First-principles data

* diamond (C), positive charge carriers (holes): HSE06+SOC 300 K Seebeck coefficient when doped to 1e+18 carriers per cubic centimeter 526 μV/K, 300 K Seebeck coefficient when doped to 1e+19 carriers per cubic centimeter 330 μV/K, 300 K Seebeck coefficient when doped to 1e+20 carriers per cubic centimeter 147 μV/K, 300 K Seebeck coefficient when doped to 1e+21 carriers per cubic centimeter 38 μV/K
* triclinic C15H16N2O2 (space group P-1, no. 2): r2SCAN+rVV10 shifted to the HSE06 gap RI at 589 nm (vibration direction 48° from b) 1.66, refractive index at 24° from [001] at a wavelength of 589 nm 1.71, principal refractive index at 589 nm (22° from a) 1.93
* triclinic AuFeBr3Cl (space group P1, no. 1): r2SCAN+U+rVV10 mean Fe spin magnetic moment including the spin polarization it induces 5 μB
* tetragonal LiAgBa2Te2F2 (space group P-4m2, no. 115): r2SCAN formation energy -2.42 eV atom⁻¹
* tetragonal SnZn2Au2 (space group P4/mbm, no. 127), Mössbauer signal from 119Sn nuclei: r2SCAN Sn isomer shift relative to CaSnO3 or SnO2 2.58 mm/s, Sn quadrupole splitting 1.15 mm/s, EFG tensor eigenvalue V_zz for Sn -13.8 ×10²¹ V/m², quadrupole asymmetry parameter for tin 0.00
* monoclinic Ti4Te5 (space group C2/c, no. 15): r2SCAN+rVV10 mass density 6.19 g/cc, ΔE vs. competing phases 39 meV/atom, energy of cohesion 4.40 eV atom⁻¹, density of states at the Fermi level 0.35 per eV per atom
* KH (100)/rhombohedral MoS2 (0001) heterojunction: r2SCAN+rVV10 with HSE06 band edges valence band lineup (KH measured from MoS2) 0.341 eV, conduction band lineup (KH measured from MoS2) 3.44 eV
* tetragonal GaPO4 (space group I-4, no. 82): r2SCAN+rVV10 formation energy -2.33 eV atom⁻¹; vs experiment: GaPO4 (trigonal, P3121): formation enthalpy -1413 kJ/mol